DFT results

Within r2SCAN+rVV10, KGdTe4 (potassium gadolinium telluride) [P4/nbm, tetragonal] (at a temperature of 600 K) is found to have a median group speed of heat-carrying modes in the direction of best heat conduction of 1.5 km/s and a median lifetime of phonons carrying heat along the best-conducting direction of 4.5 ps.
α-titanium aluminium carbide 312 (at a temperature of 300 K) was studied in r²SCAN, where its median velocity of phonons carrying heat along the worst-conducting direction equals 2.5 km/s and its median lifetime of the phonons responsible for heat conduction along the hardest heat-flow direction equals 15 ps.
AuInS2 (gold indium sulfide) [R-3m, rhombohedral] (at a temperature of 600 K) was studied in r²SCAN, where its median velocity of phonons carrying heat along the worst-conducting direction equals 1.4 km/s and its median lifetime of the phonons responsible for heat conduction along the hardest heat-flow direction equals 22 ps.
Ni2PtS6 [C2/m] (at 600 K) was studied in r2SCAN+rVV10, where its median group speed of heat-carrying modes in the direction of best heat conduction equals 2.7 km/s and its median lifetime of phonons carrying heat along the best-conducting direction equals 17 ps.
Within r2SCAN+rVV10, GeP2S6 [R3, rhombohedral] (at a temperature of 300 K) is found to have a median group speed of heat-carrying modes in the direction of best heat conduction of 3.0 km/s and a median lifetime of phonons carrying heat along the best-conducting direction of 19 ps.
CuPtTeO6 [C2/c, monoclinic] (at a temperature of 600 K) was studied in r²SCAN, where its median group speed of heat-carrying modes in the direction of best heat conduction equals 2.3 km/s and its median lifetime of phonons carrying heat along the best-conducting direction equals 5.8 ps.
CsSmCdSe3 (cesium samarium cadmium selenide) [Cmcm, orthorhombic] (at a temperature of 300 K) was studied in r2SCAN+rVV10, where its median velocity of phonons carrying heat along the worst-conducting direction equals 0.79 km/s and its median lifetime of the phonons responsible for heat conduction along the hardest heat-flow direction equals 13 ps.
Within r2SCAN+rVV10, PdSnSe3 (palladium tin selenide) [C2/m, monoclinic] (at a temperature of 600 K) is found to have a median group speed of heat-carrying modes in the direction of best heat conduction of 2.0 km/s and a median lifetime of phonons carrying heat along the best-conducting direction of 5.7 ps.
Within r2SCAN+rVV10, Y3In3TiS8 [R-3m] (at 300 K) is found to have a median group speed of heat-carrying modes in the direction of best heat conduction of 1.4 km/s and a median lifetime of phonons carrying heat along the best-conducting direction of 1.3 ps.
Within r²SCAN, ZnAu2O4 (zinc gold oxide) [I41/amd, tetragonal] (at a temperature of 300 K) is found to have a median group speed of heat-carrying modes in the direction of best heat conduction of 2.0 km/s and a median lifetime of phonons carrying heat along the best-conducting direction of 13 ps.
InCrCl6 [C2] (at 300 K) was studied in r2SCAN+U+rVV10, where its median group speed of heat-carrying modes in the direction of best heat conduction equals 2.0 km/s and its median lifetime of phonons carrying heat along the best-conducting direction equals 15 ps.
Within r²SCAN, Sr2Cu2TeO6Br2 [P21/c] (at 600 K) is found to have a median group speed of heat-carrying modes in the direction of best heat conduction of 1.6 km/s and a median lifetime of phonons carrying heat along the best-conducting direction of 0.89 ps.
Within r2SCAN+rVV10, Cu2WTe4 [P-42m] (at 600 K) is found to have a median group speed of heat-carrying modes in the direction of best heat conduction of 1.2 km/s and a median lifetime of phonons carrying heat along the best-conducting direction of 14 ps.
potassium aurate(III) [Pmmm, orthorhombic] (at a temperature of 300 K) was studied in r²SCAN, where its median group speed of heat-carrying modes in the direction of best heat conduction equals 4.2 km/s and its median lifetime of phonons carrying heat along the best-conducting direction equals 4.8 ps.
Within r2SCAN+rVV10, silicon(IV) sulfide [P21/c, monoclinic] (at a temperature of 600 K) is found to have a median group speed of heat-carrying modes in the direction of best heat conduction of 2.2 km/s and a median lifetime of phonons carrying heat along the best-conducting direction of 4.4 ps.
Ba3In2P4 (barium indium phosphide) [Pnnm, orthorhombic] (at a temperature of 300 K) was studied in r2SCAN+rVV10, where its median velocity of phonons carrying heat along the worst-conducting direction equals 1.2 km/s and its median lifetime of the phonons responsible for heat conduction along the hardest heat-flow direction equals 23 ps.
Within r²SCAN, Nd2Cu(SO4)2(TeO3)2 [P-1, triclinic] (at a temperature of 300 K) is found to have a median vg of heat-carrying phonons of 2.3 km/s and a median relaxation time of heat-carrying phonons of 7.9 ps.
AlH3 [Pnnm] (at 300 K) was studied in r²SCAN, where its median group speed of heat-carrying modes in the direction of best heat conduction equals 4.7 km/s and its median lifetime of phonons carrying heat along the best-conducting direction equals 13 ps.
Sr2MnHfS5 [Cmc21] (at 300 K) was studied in r²SCAN, where its median velocity of phonons carrying heat along the worst-conducting direction equals 1.4 km/s and its median lifetime of the phonons responsible for heat conduction along the hardest heat-flow direction equals 17 ps.
Sc2OSe2 [C2/m] (at 600 K) was studied in r²SCAN, where its median velocity of phonons carrying heat along the worst-conducting direction equals 2.1 km/s and its median lifetime of the phonons responsible for heat conduction along the hardest heat-flow direction equals 8.9 ps.
Pt2GaCrO8 (platinum gallium chromium oxide) [Cmmm, orthorhombic] (at a temperature of 300 K) was studied in r²SCAN, where its median velocity of phonons carrying heat along the worst-conducting direction equals 2.5 km/s and its median lifetime of the phonons responsible for heat conduction along the hardest heat-flow direction equals 20 ps.
Within r2SCAN+rVV10, Sn3IrS8 (tin iridium sulfide) [C2/m, monoclinic] (at a temperature of 300 K) is found to have a median group speed of heat-carrying modes in the direction of best heat conduction of 2.3 km/s and a median lifetime of phonons carrying heat along the best-conducting direction of 19 ps.
Fe6O7F5 [C2, monoclinic] (at a temperature of 300 K) was studied in r2SCAN+U, where its median group speed of heat-carrying modes in the direction of best heat conduction equals 3.0 km/s and its median lifetime of phonons carrying heat along the best-conducting direction equals 6.2 ps.
BiAl2S4 (bismuth aluminum sulfide) [P4/nnc, tetragonal] (at a temperature of 300 K) was studied in r²SCAN, where its median velocity of phonons carrying heat along the worst-conducting direction equals 1.6 km/s and its median lifetime of the phonons responsible for heat conduction along the hardest heat-flow direction equals 50 ps.
Sn2WO5 (tin tungsten oxide) [P21/c, monoclinic] (at a temperature of 600 K) was studied in r2SCAN+rVV10, where its median velocity of phonons carrying heat along the worst-conducting direction equals 1.3 km/s and its median lifetime of the phonons responsible for heat conduction along the hardest heat-flow direction equals 5.5 ps.
Within r²SCAN, benitoite-type BaSi4O9 (at a temperature of 600 K) is found to have a median group speed of heat-carrying modes in the direction of best heat conduction of 2.6 km/s and a median lifetime of phonons carrying heat along the best-conducting direction of 0.90 ps.
VSe3 [P21/m] (at 600 K) was studied in r2SCAN+rVV10, where its median group speed of heat-carrying modes in the direction of best heat conduction equals 1.8 km/s and its median lifetime of phonons carrying heat along the best-conducting direction equals 5.5 ps.
Within r²SCAN, Cs2Mo3O9(SeO3) [P63, hexagonal] (at a temperature of 600 K) is found to have a median group speed of heat-carrying modes in the direction of best heat conduction of 1.4 km/s and a median lifetime of phonons carrying heat along the best-conducting direction of 0.98 ps.
Within r²SCAN, post-perovskite calcium ruthenium trioxide (at a temperature of 300 K) is found to have a median velocity of phonons carrying heat along the worst-conducting direction of 2.7 km/s and a median lifetime of the phonons responsible for heat conduction along the hardest heat-flow direction of 14 ps.
AlOCl [Pmmn] (at 600 K) was studied in r2SCAN+rVV10, where its median velocity of phonons carrying heat along the worst-conducting direction equals 2.8 km/s and its median lifetime of the phonons responsible for heat conduction along the hardest heat-flow direction equals 60 ps.
GeOSe [P21/c, monoclinic] (at a temperature of 300 K) was studied in r2SCAN+rVV10, where its median vg of heat-carrying phonons equals 1.8 km/s.
Within r2SCAN+U, CrWO4 (chromium tungsten oxide) [Cmmm, orthorhombic] (at a temperature of 300 K) is found to have a median velocity of phonons carrying heat along the worst-conducting direction of 2.6 km/s and a median lifetime of the phonons responsible for heat conduction along the hardest heat-flow direction of 25 ps.